Simulation summary

DFT (r2SCAN) run on ruthenium iridium telluride (RuIrTe₄) (space group P2/m, No. 10) finished: states at the Fermi level = 0.63 per eV per atom
DFT (r2SCAN) run on Hf-Cu-Au compound HfCu₂Au₂ (space group R3̄m, No. 166) finished: states at the Fermi level = 0.45 per eV per atom
r²SCAN+rVV10 run on Ag₃TcI₂Cl₆ (space group C2/m, No. 12) finished: states at the Fermi level = 0.36 per eV per atom
DFT (r2SCAN) run on ScHf2Zn2 (space group Cmcm) finished: states at the Fermi level = 0.56 per eV per atom
DFT (r2SCAN) run on SrNiAs2 (space group Cmcm) finished: states at the Fermi level = 0.33 per eV per atom
DFT (r2SCAN) run on niobium telluride (Nb₂Te) (space group C2/m, No. 12) finished: states at the Fermi level = 0.51 per eV per atom
DFT (r2SCAN) run on Mg-In-Sn compound MgIn₂Sn (space group P4/mmm, No. 123) finished: states at the Fermi level = 0.45 per eV per atom
DFT (r2SCAN) run on BaLaCu2Ge2 (space group P-3m1) finished: states at the Fermi level = 0.41 per eV per atom
DFT (r2SCAN) run on Ti4NbAl3 (space group P4/mmm) finished: states at the Fermi level = 0.45 per eV per atom
DFT (r2SCAN) run on rubidium silver fluoride (RbAgF₃) (space group I4/mcm, No. 140) finished: states at the Fermi level = 0.22 per eV per atom
DFT (r2SCAN) run on BaAcPd2P2 (space group P-3m1) finished: states at the Fermi level = 0.24 per eV per atom
r²SCAN+rVV10 run on Ta2WTe6 (space group C2/m) finished: states at the Fermi level = 0.27 per eV per atom